DFT results

## AgCoZn6 (space group P4/mmm)
r2SCAN meta-GGA results
unit-cell volume: 110.1 Å³
number of atoms in the cell: 8

## HgO3Ta (space group Pm-3m)
SCAN results
unit-cell volume: 63.87 Å³
number of formula units Z: 1
volume per atom: 12.77 Å³

## caesium peroxide (CsO) (space group Immm)
PET-MAD-S 1.6 (machine-learned potential) results
unit-cell volume (8 atoms): 210.0 Å³

## B2CoNi (space group Amm2)
PET-OMat-S (machine-learned potential) results
unit-cell volume (Z = 2): 63.32 Å³

## F6MoRb2 (space group I4/mmm)
r²SCAN+U results
unit-cell volume: 326.5 Å³
number of formula units Z: 2

## O6Sr2TiZr (space group I4/m)
GGA-PBEsol results
unit-cell volume: 255.2 Å³
number of atoms in the cell: 20
volume per atom: 12.76 Å³

## IrO4Rh (space group Cmmm)
GGA-PBE results
unit-cell volume: 129.8 Å³
number of atoms in the cell: 12

## GaIn3PSb3 (space group R3m)
GGA-PBEsol results
unit-cell volume (hexagonal axes): 736.9 Å³
number of formula units Z: 3

## Au2MoNi (space group P4mm)
r2SCAN meta-GGA results
unit-cell volume: 60.58 Å³
number of atoms in the cell: 4
volume per atom: 15.14 Å³

## Ag2B2SSe3 (space group P1)
GGA-PBEsol results
unit-cell volume (16 atoms): 283.6 Å³

## Ag4GeS4Se2Si (space group Cm)
GGA-PBEsol results
unit-cell volume: 535.4 Å³
number of formula units Z: 2

## Al4As4B3P3 (space group R3m)
GGA-PBEsol results
unit-cell volume (hexagonal axes, 42 atoms): 747.7 Å³

## Cr2Ta (space group Fd-3m)
MS-PBEl results
unit-cell volume (Z = 8): 323.4 Å³
volume per atom: 13.47 Å³

## Bi2CoAlO6 (space group R3)
r²SCAN+U results
unit-cell volume (hexagonal axes): 331.8 Å³
number of formula units Z: 3
volume per atom: 11.06 Å³

## Br2HfI4In2 (space group C2/m)
r2SCAN meta-GGA results
unit-cell volume (18 atoms): 692.2 Å³

## Ag2AlCu9Ni3 (space group Cm)
r2SCAN meta-GGA results
remark: doubtful
unit-cell volume: 366.9 Å³
number of atoms in the cell: 30

## Mg3Sc (space group Pm-3m)
GGA-PBE results
unit-cell volume: 92.06 Å³
number of formula units Z: 1

## PbSSeSr (space group R3m)
B1WC results
unit-cell volume (hexagonal axes, Z = 3): 332.6 Å³

## MnSn (space group C2/m)
GGA-PBEsol results
unit-cell volume (16 atoms): 278.6 Å³

## Hf3N4Sc (space group Cmmm)
r2SCAN meta-GGA results
unit-cell volume (Z = 2): 184.2 Å³

## Co3Cs8FeN14ReW3 (space group P1)
r2SCAN meta-GGA results
unit-cell volume (30 atoms): 635.1 Å³

## YInAl2O6 (space group R32)
SevenNet-0 (machine-learned potential) results
unit-cell volume (hexagonal axes): 310.5 Å³
number of formula units Z: 3

## Al3As5In3P (space group P3m1)
DFT-LDA results
unit-cell volume (Z = 1): 291.3 Å³

## Cu2SSe3SnZn (space group Cm)
MACE-MPA-0 (machine-learned potential) results
unit-cell volume: 367.7 Å³
number of atoms in the cell: 16

## Co3Na5O8 (space group P1)
r²SCAN+U results
unit-cell volume: 167.7 Å³
number of atoms in the cell: 16

## Al4Ni (space group R-3m)
MACE-MPA-0 (machine-learned potential) results
unit-cell volume (hexagonal axes, 15 atoms): 223.1 Å³

## CdGeLi2S3Se (space group Pmn2_1)
HSE06+D3 results
unit-cell volume: 334.7 Å³
number of formula units Z: 2
volume per atom: 20.92 Å³

## Ru3Pt2Ag (space group Cm)
GGA-PBEsol results
unit-cell volume (12 atoms): 172.7 Å³

## Hg2PbS5Sn2 (space group I4/mmm)
PET-OMat-S (machine-learned potential) results
remark: doubtful: the cell's symmetry or starting geometry may have kept it from a lower structure
unit-cell volume (Z = 2): 482.6 Å³

## HfTiSe3 (space group R-3)
r²SCAN+rVV10 results
unit-cell volume (hexagonal axes, 30 atoms): 675.0 Å³
volume per atom: 22.50 Å³

## O4PtSi2 (space group P2_1/c)
r²SCAN+rVV10 results
unit-cell volume: 146.9 Å³
number of formula units Z: 2

## In3Ni2 (space group P-3m1)
GGA-PBEsol results
unit-cell volume: 86.29 Å³
number of atoms in the cell: 5